Task: estimate the r2SCAN result for tetragonal SrMn2C2 (I4/mmm).
Answer: unit-cell volume (Z = 2) 134.4 Å³ and volume per atom 13.44 Å³

Q: What does r2SCAN give for monoclinic Na3Tl3FeO8 (C2/m)?
A: The volume of the conventional unit cell (30 atoms) is 409.8 Å³.

Task: estimate the r²SCAN+rVV10 result for monoclinic TeSe2 (P2_1).
Answer: unit-cell volume (Z = 2) 186.9 Å³

Q: What does PBE give for trigonal NiCuIn (P3m1)?
A: The unit cell volume is 44.37 Å³ and the number of formula units Z is 1.